crystal	space group	method	energy above the convex hull [meV per atom]	cohesive energy per atom [eV per atom]	density of states at the Fermi energy [per eV per atom]	unrenormalized Sommerfeld coefficient γ<sub>0</sub> [mJ/(mol K²)]	volumetric mass density [g/cm³]	formation energy with SOC [eV per atom]
GaSnPo	R-3m	r2SCAN+rVV10	48	3.10	0.018	0.12	6.54	-0.073
intermetallic W<sub>2</sub>Cr	Cmcm	r²SCAN	144	6.33	0.44	3.12	16.04	0.151